Cd3ZnSe4 [Amm2], +2.4% shear strain between [010] and [100] by Stillinger-Weber (force field) → minimum optical phonon frequency ω<sub>min</sub> at the Γ point (imaginary modes negative) 73.22 cm⁻¹
Au<sub>5</sub>Al<sub>6</sub>O<sub>12</sub> [Amm2, #38] by DFT-r2SCAN → incompressibility 175 GPa
LiCd<sub>2</sub>InSe<sub>2</sub>S<sub>2</sub> [Fmm2, #42] by DFT-r2SCAN → directionally averaged hole effective mass (harmonic mean) 0.452 m_0
Mg<sub>2</sub>ScTaN<sub>4</sub> [P2/m, #10] by DFT-r2SCAN (remark: has imaginary modes) → optical permittivity ε<sub>opt</sub> 7.92, refractive index n 2.82, optical anisotropy Δn 0.505, optical reflectivity at photon energies below E<sub>g</sub> 0.226, electronic polarisability 14.2 Å³ per formula unit, ω<sub>LO</sub>,max 709 cm⁻¹
RhZnIn [Cmcm] by DFT-r2SCAN → average Bader volume of Rh 18.9 Å^3, average Bader volume of Zn 12.8 Å^3, average Bader volume of In 18.3 Å^3
CaCr<sub>3</sub>(P<sub>2</sub>O<sub>7</sub>)<sub>2</sub> [P2<sub>1</sub>/c, #14] by r²SCAN+U shifted to the HSE06 gap → long-wavelength index of refraction 1.68, optical permittivity ε<sub>opt</sub> 2.83, n(589 nm) 1.70, long-wavelength Δn 0.010, birefringence Δn at 589 nm 0.009, Abbe number V<sub>d</sub> 57
Ca<sub>3</sub>Ni<sub>2</sub>In<sub>7</sub> [Cmmm, #65] by DFT-r2SCAN → plasma energy ħω_p 3.89 eV, rms Fermi velocity ⟨v_F²⟩^(1/2) 5.64 ×10⁵ m/s, interconnect figure of merit ρλ 19.8 ×10⁻¹⁶ Ω m², minimum plasma energy ħω_p 3.06 eV, largest intraband plasma frequency 4.25 eV, resistivity–mean free path product along the best axis 16.5 ×10⁻¹⁶ Ω m²
a-SbS (atomic ratio Sb:S = 57:43) by r²SCAN+rVV10 (remark: a learned potential made the glass) → high-frequency dielectric constant ε<sub>∞</sub> 13.1, static dielectric constant κ 29.1
CaAuAl [P4/nmm], (100) surface, 6.4 Å film by MS-B86bl → DOS within ~0.2 eV of E<sub>F</sub> 0.681 states/eV per atom
CsCaTaS<sub>4</sub> [P2<sub>1</sub>/m, #11] by DFT-HSE06 → calculated smallest valence-to-conduction band separation at the same k-point 3.49 eV, calculated E<sub>g</sub> (with SOC) 3.42 eV, calculated smallest same-k valence-to-conduction gap with SOC 3.49 eV
Hf<sub>5</sub>Co<sub>4</sub>Pd [P4/mmm, #123] by DFT-r2SCAN → shear modulus μ 67.7 GPa, elastic modulus (E) 177 GPa, Poisson's ratio ν 0.31, D<sub>calc</sub> 12.5 g/cc, B 151 GPa, elastic anisotropy index Aᵁ 0.08
(102)-oriented Tl<sub>2</sub>ErCl<sub>5</sub> surface [Pnma, #62] by r²SCAN+rVV10 → E<sub>surf</sub> 0.29 J/m^2
Ba<sub>2</sub>B<sub>6</sub>O<sub>9</sub>(OH)<sub>4</sub> [P2<sub>1</sub>, #4] by vdW-DF-cx → formation energy per atom -2.35 eV/atom
MgNb [Pm-3m, #221] by DFT-r2SCAN → D<sub>calc</sub> 5.18 g/cc, energy above the convex hull of competing phases 550 meV/atom, cohesive energy 3.52 eV/atom, DOS(E<sub>F</sub>) 1.18 per eV per atom
Hg(NO3)(OH) [P21/c] by r²SCAN + SOC → spin-splitting energy ΔE (VB) 0.00 meV, α (VB spin splitting) 0.00 eV Å, conduction-band spin splitting 0.00 meV, spin-splitting parameter α of the conduction band 0.00 eV Å
Ba<sub>4</sub>TiIrO<sub>8</sub> [Cmmm, #65] by DFT-r2SCAN → average Ba Bader charge 1.55 e, average Ti Bader charge 2.28 e, average Ir Bader charge 1.72 e, average O Bader charge -1.27 e